First-principles data

- lanthanum zirconium palladium antimonide (LaZrPd2Sb2) in P-3m1, No. 164: HSE06 lowest optical phonon at the zone centre (negative if imaginary) 56.99 cm⁻¹
- Ti2AlGe3 in Amm2: r²SCAN net magnetic moment 0.00 μB/atom